Simulation summary

crystal	symmetry	system	theory	lowest zone-center optical phonon frequency (negative if imaginary) [cm-1]
MgPtF6	P-31c	-	PBEsol	81.87
CaCuCl6	R-3	-	SevenNet-0 (machine-learned potential)	56.17
FrRb2Ag3As2	R-3m	-	PET-MAD-S 1.6 (machine-learned potential)	39.50
Sc2NiAs	Amm2	ε_biax = -2% in the (001) plane	HSE06	141.6